{"formula": "Cs2GeO2S", "sg": "C2/m, no. 12", "xc": "r2SCAN+rVV10", "electron DOS effective mass [m₀]": 0.42, "Nc at 300 K [cm⁻³]": 6.9e+18, "energy difference between the first and second conduction bands [eV]": 1.52, "hole effective mass [m₀]": 3.7, "effective hole mass for density of states calculations [m₀]": 6.3, "effective density of states in the valence band at 300 K [cm⁻³]": 3.9e+20}
{"formula": "Tl3Ac3US8", "sg": "R-3m, no. 166", "xc": "r2SCAN+rVV10", "electron DOS effective mass [m₀]": 2.4, "Nc at 300 K [cm⁻³]": 9e+19, "energy separation to the next conduction band of the same spin [eV]": 0.16, "separation between Ec↑ and Ec↓ [eV]": 0.81, "hole effective mass [m₀]": 2.8, "effective hole mass for density of states calculations [m₀]": 1.6}
{"formula": "NiGaF6", "sg": "R-3, no. 148", "xc": "r2SCAN+U", "electron DOS effective mass [m₀]": 12, "Nc at 300 K [cm⁻³]": 1.1e+21, "energy separation to the next conduction band of the same spin [eV]": 1.42, "hole effective mass [m₀]": 5.3, "effective hole mass for density of states calculations [m₀]": 10, "effective density of states in the valence band at 300 K [cm⁻³]": 8.1e+20}
{"formula": "C6H15N3O7", "sg": "C2/c", "xc": "r2SCAN+rVV10", "electron DOS effective mass [m₀]": 20, "Nc at 300 K [cm⁻³]": 2.3e+21, "energy difference between the first and second conduction bands [eV]": 0.00, "hole effective mass [m₀]": 31, "effective hole mass for density of states calculations [m₀]": 22, "effective density of states in the valence band at 300 K [cm⁻³]": 2.6e+21}